DFT results

## B4N2PAs (#156)
hybrid DFT (HSE06) results
unit cell volume: 73.15 Å³
number of formula units Z: 1
volume per atom: 9.144 Å³

## MgTi2CN2 (#164)
DFT (r2SCAN) results
unit cell volume: 59.52 Å³
number of formula units Z: 1

## Sr2TiSnO6 (#123)
vdW-DF-C09 results
unit cell volume: 127.9 Å³
number of atoms in the cell: 10

## U2TaWN6 (#2)
DFT (r2SCAN) results
unit cell volume (Z = 2): 238.6 Å³

## Cu2GaBS4 (I-42m)
DFT (r2SCAN) results
unit cell volume (16 atoms): 259.4 Å³

## MgHfZrAg (#99)
DFT (PBEsol) results
unit cell volume (4 atoms): 81.50 Å³

## reidite (zirconium silicate)
MACE-MPA-0+D3(BJ) (machine-learned potential) results
unit cell volume: 242.1 Å³
number of atoms in the cell: 24

## Zn6S2Se3Te (#156)
DFT (PBEsol) results
unit cell volume (Z = 1): 265.5 Å³

## tin dioxide (SnO2) (#154)
AM05 results
unit cell volume (9 atoms): 160.1 Å³

## aluminium sulfide (Al2S3) (#167)
DFT (r2SCAN) results
unit cell volume (hexagonal axes, 30 atoms): 517.2 Å³
volume per atom: 17.24 Å³

## La3InO6 (#206)
DFT (r2SCAN) results
unit cell volume: 1365 Å³
number of atoms in the cell: 80
volume per atom: 17.06 Å³

## HfNiCuAl (P-3m1)
hybrid DFT (HSE06) results
unit cell volume (8 atoms): 118.1 Å³
volume per atom: 14.76 Å³